GGA-PBEsol run on CaZnO2 (R-3m) finished: unit-cell volume (hexagonal axes) = 188.2 Å³, number of formula units Z = 3, volume per atom = 15.68 Å³
GGA-PBE run on LiCl (P63mc) finished: cell volume (4 atoms) = 83.65 Å³
GGA-PBEsol run on Sn2SiSeS3 (Cm) finished: conventional cell volume (Z = 2) = 366.9 Å³
r²SCAN run on Cd4HgS3Se2 (R3m) finished: cell volume (hexagonal axes) = 808.1 Å³, number of atoms in the cell = 30
GGA-PBE run on Ti4AlGeC2 (P-6m2) finished: unit-cell volume = 109.7 Å³, number of atoms in the cell = 8
r²SCAN run on BaYCu2O5 (P4/mmm) finished: cell volume V (Z = 1) = 111.1 Å³
BEEF-vdW run on YTi2Co2 (Fmmm) finished: volume of the unit cell = 341.1 Å³, number of formula units Z = 4, volume per atom = 17.06 Å³
r²SCAN run on Sr2Co2O5 (Cc) finished: unit cell volume = 479.5 Å³, number of atoms in the cell = 36